Simulation summary

At the r2SCAN+rVV10 level, Tl3PuBr8 in C222 shows a net magnetic moment of 4.01 μB per formula unit.
At the DFT (r2SCAN) level, Fe2Se3 in C2/c shows a total magnetic moment of 0.00 μB per formula unit.
According to r2SCAN+rVV10, KCoS2 in P-3m1 has a magnetic moment of 0.00 μB per formula unit.
According to DFT (r2SCAN), ZnMgK4Si2 in C2/m, #12 has a total spin moment of 0.00 μB/formula unit.
According to DFT (r2SCAN), PtYb in Pm-3m, #221 has a total spin moment per formula unit of 0.4 μB.
According to hybrid DFT (HSE06), Sn12Ge2IrTaO32 in Fmmm, #69 has a magnetic moment of 0.00 μB per formula unit.
At the r2SCAN+rVV10 level, RaPb2Bi2Sb2 in R-3m shows a total spin moment of 0.00 μB/formula unit.
At the DFT (r2SCAN) level, Sr3CaNi4O8 in Pm (remark: another spin order may be lower) shows a total magnetic moment of 8.0 μB/formula unit.
At the v2-sregTM level, Ni3Mg in P6_3/mmc, #194 (remark: another spin order may be lower) shows a net moment per formula unit of 1.28 μB.
According to optB86b-vdW, VAu3 in R-3m (remark: another spin order may be lower) has a total magnetic moment of 3.42 μB per formula unit.
According to DFT-PBEsol, WMoCo in P3m1 (remark: another spin order may be lower) has a magnetic moment of 0.76 μB per formula unit.
At the hybrid DFT (HSE06) level, KGdTe2 in R-3m (remark: other calculations of this phase find no net moment) shows a net magnetic moment of 7.0 μB/formula unit.